Computed values

formula & symmetry & system & functional & remark & result & experiment \\
\hline
Ir$_{4}$Mn$_{3}$Ni (112) & Pmmm & top layer Ir4Mn3Ni, then Ir4Mn3Ni & r2SCAN & - & electron work function 4.9 eV & - \\
Bi$_{2}$Te$_{3}$ & C2/m & - & r²SCAN+D3(BJ) & - & lattice constant a 7.579 Å; b 4.374 Å; lattice parameter c 10.75 Å; mass density 7.463 g/cm^3; ⟨d$_{NN}$⟩ 3.094 Å; mean bond length at the Bi site for 6-fold coordination 3.153 Å & Bi2Te3 (R-3m): density 7.5 g/cm³ (solid at its melting point) \\
NaO$_{2}$RbZn & C2/c & - & r2SCAN & - & hole eff. mass (directional harmonic avg.) 1.601 m_e & - \\
La9Mg3Co2 & P-3m1 & - & r2SCAN & - & average net Bader charge per La atom 0.65 e; average net Bader charge per Mg atom -0.96 e; average net Bader charge per Co atom -1.50 e & - \\
Au$_{3}$Ca$_{2}$Ga & Pmm2 & - & r2SCAN & metallic, and in good metals electrons carry most of the heat & bulk/shear modulus ratio 3.11; longitudinal acoustic velocity 3.14 km/s; speed of sound (transverse waves) 1.49 km/s; mean sound speed 1.67 km/s; Debye temperature 177 K; amorphous limit of the lattice thermal conductivity 0.43 W m-1 K-1 & - \\
O$_{4}$SnTi & P$\bar{4}$2$_{1}$m & temperature: 900, bands: hse06, carriers: holes, doping: 19 & perturbation theory (r²SCAN+U) & - & ion-clamped dielectric constant passed to AMSET 5.2 & - \\
Ca$_{2}$SSb$_{2}$Sr$_{2}$ & I4/mmm & +6.75% [001]/[110] shear strain & r2SCAN & - & effective mass of electrons 0.29 m_e & - \\
Mg$_{2}$Si (111) [Fm$\bar{3}$m] covered by TiAlN$_{2}$ (001) [P4/mmm] [rock salt (100)] & - & - & r²SCAN+rVV10 & this method failed a lab check: work of separation & interfacial work of separation 0.944 J/m^2 & - \\
Bi$_{3}$InY$_{2}$ & P$\bar{3}$m1 & - & r2SCAN & - & mass density 8.05 g/cm^3; decomposition energy ΔE$_{d}$ (compound minus competing phases) 176 meV per atom; cohesion energy 3.52 eV atom⁻¹; electronic DOS g(E$_{F}$) 0.43 per eV per atom & - \\
Cd$_{3}$HgO$_{6}$Zn$_{2}$ & C2/m & - & PBEsol & - & formation energy from the elements -1.0 eV atom⁻¹ & - \\
LiAl2F7 & C2/c & (100) surface & r2SCAN & - & specific surface energy 0.6 J/m^2 & - \\
BiBr$_{6}$Sc & C2 & - & r²SCAN+rVV10 & - & V$_{zz}$ at the Bi nucleus 1.03 ×10²¹ V/m²; Bi quadrupolar asymmetry parameter η$_{Q}$ 0.72; unsigned quadrupole coupling constant (QCC) of Bi 10.5 MHz; highest Bi NQR frequency 1.67 MHz; V$_{zz}$ at the Sc nucleus -0.22 ×10²¹ V/m²; Sc quadrupolar asymmetry parameter η$_{Q}$ 0.68 & - \\
Zr2Ta8Mn9 & I4/mmm & - & r2SCAN & - & formation energy from the elements -0.1 eV atom⁻¹ & - \\
InMgY$_{6}$ & P4/mmm & - & r2SCAN & - & volume dependence of the magnetic moment, ∂ln m/∂ln V 1.10; bulk modulus of elasticity 43.5 GPa & - \\
ordered Mg$_{0.5}$Cd$_{0.25}$Hg$_{0.25}$Te & P3m1 & +2% biaxial strain parallel to (0001), zero out-of-plane strain & WC & - & E$_{strained}$ − E$_{unstrained}$ 6.813 meV per atom; average in-plane stress (tensile positive) 1.652 GPa & - \\
AlGa$_{3}$N$_{3}$P & R3m & biaxially strained by -1.5% in the (0001) plane & B3PW91 & - & theoretical direct band gap 1.243 eV & - \\
Ca$_{2}$Ga$_{3}$Ir$_{2}$Sn & Cm & - & r2SCAN & - & unscreened intraband plasma energy 4.50 eV; lowest unscreened intraband plasma energy over electric-field directions 2.86 eV; lowest plasmon excitation energy 14.31 eV; quasi-static Q$_{LSPR}$ (−ε$_{1}$/ε$_{2}$) at 633 nm 0.40; opaque-surface solar absorptance α$_{sol}$ 43 %; luminous transmittance of a 10 nm thick film 37 % & - \\
MoS$_{2}$ (0001) [P6$_{3}$/mmc] covered by BaMg$_{2}$As$_{2}$ (10$\bar{1}$1) [P$\bar{3}$m1] & - & - & r²SCAN+rVV10 & - & interfacial work of separation 0.43 J/m^2; smallest cross-interface atomic separation 2.71 Å; interface dipole -0.74 eV & - \\
Ag$_{2}$GeSTe$_{2}$ & Cmc2$_{1}$ & V$_\text{Ag}$ & r²SCAN+rVV10 with HSE06 band edges & - & (0/-1) acceptor level above the valence band 0.05 eV; (0/-1) acceptor level below the conduction band 0.63 eV & - \\
AuO$_{8}$RbSe$_{2}$ & P$\bar{1}$ & - & r2SCAN & - & energy above the convex hull 13 meV per atom; cohesion energy 3.44 eV atom⁻¹; mass density 4.86 g/cm^3; formation enthalpy with spin-orbit coupling -0.783 eV atom⁻¹ & - \\
Cs$_{2}$O$_{8}$P$_{2}$V & Pnma & - & r²SCAN+U & - & elastic tensor component C$_{44}$ 4.5 GPa; elastic tensor component C$_{55}$ 16.5 GPa; elastic tensor component C$_{66}$ 8.9 GPa & - \\
Pt5S4 & P21/c & - & r2SCAN & - & mass density 12.07 g/cm^3; ⟨d$_{NN}$⟩ 2.356 Å; lattice constant a 6.432 Å; b 4.486 Å; lattice parameter c 10.74 Å; interaxial angle β in the conventional cell 101.6 degrees & - \\
amorphous Fe82B6Co6Zr6 & - & - & r2SCAN & a learned potential made the glass & harmonic c$_{V}$ at 500 K 0.433 J g⁻¹ K⁻¹; harmonic c$_{V}$ at 600 K 0.438 J g⁻¹ K⁻¹ & - \\
BaRhSb2 & Cmcm & - & r²SCAN+rVV10 & - & CIELAB lightness L* 72; colour parameter a* -1; b* (CIELAB color) 4; CIELAB chroma C* 5 & - \\